compound, space group, case, experiment, method, remark, result
cubic ScY3O6, Ia-3, O vacancy defect, -, r2SCAN with HSE06 band edges, -, charge-state transition level (+1/+2) referenced to the VBM 3.05 eV; charge-state transition level (+1/+2) under the CBM 2.31 eV; charge-state transition level (0/+1) referenced to the VBM 4.16 eV; donor ionization energy (0/+1) 1.21 eV; acceptor ionization energy (-1/0) 4.98 eV; charge-state transition level (-1/0) under the CBM 0.39 eV
triclinic OsCsHBr6, P-1, -, -, r2SCAN+rVV10, -, absolute local spin moment on Os including SOC 1.09 μ_B
cubic CrScF6 (110) surface, Fm-3m, "terminated by a half-occupied layer of F, with ScCrF2 beneath", -, r2SCAN+U, -, "Cr magnetic moment (topmost sites, within atomic spheres) 2.25 μ_B"
K2NaRhF6, Fm-3m, -, -, r2SCAN, has imaginary modes, frequency of the most unstable phonon mode -48 cm-1; highest phonon frequency ω_max 597 cm-1; highest zone-centre LO frequency 597 cm-1
monoclinic CuBaAs2O7, P21/c, -, -, r2SCAN+U, -, Ba 5p PDOS per atom integrated over occupied states 5.9; occupied Ba 5p band centre relative to the VBM -9.84 eV; Cu 3d PDOS per atom integrated over occupied states 9.2; occupied Cu 3d band centre relative to the VBM -2.94 eV; As 4s PDOS per atom integrated over occupied states 0.5; occupied As 4s band centre relative to the VBM -8.49 eV
orthorhombic sodium aluminum hexafluoride, Immm, -, "Na3AlF6 (cryolite, P21/c): density 2900 kg/m³ (298 K)", r2SCAN, -, hull distance 68 meV atom⁻¹; E_coh 4.54 eV atom⁻¹; crystal density 2.84 g/cm^3
AgCu2Al, Pm, +2.4% uniaxial strain along [010], -, r2SCAN, -, DOS within ~0.2 eV of EF 0.261 states/eV per atom; axial stress under uniaxial loading (tensile positive) 0.977 GPa
triclinic PuNp6O12, P-1, -, -, r2SCAN+U, -, magnetic moment per atom 1.37 Bohr magnetons per atom
orthorhombic HfSr2S4 (100) surface, Pbam, 10.9 Å thick layer, -, HSE12s+SOC, -, surface ionisation energy 5.76 eV
Na6MoAs4, P63mc, -, -, r2SCAN+rVV10 shifted to the HSE06 gap, -, theoretical absorption threshold measured from the band-gap energy 0.04 eV; direct optical absorption onset E_onset at 10 μm⁻¹ 1.55 eV; optical absorption coefficient for vertical transitions at a wavelength of 589 nm 23 per μm; maximum theoretical PV efficiency for a 0.5-micrometer-thick absorber (direct absorption only) 32.3 %
Ag2V2O7, C2/m, -, -, r2SCAN shifted to the HSE06 gap, -, long-wavelength refractive index 2.94; high-frequency dielectric constant 8.64; index of refraction at 589 nm 2.04; long-wavelength birefringence 0.350; refractive-index anisotropy at 589 nm 0.903; direct optical absorption onset E_onset at 1 μm⁻¹ 1.55 eV
monoclinic SnPtS4, P2/m, 600 K, -, r2SCAN+rVV10, -, third- to second-order force ratio F3/F2 in percent at classical thermal displacements 19; percentage contribution of four-phonon processes to the scattering of heat-carrying phonons 8; percentage of κ_lat carried by phonon coherences 1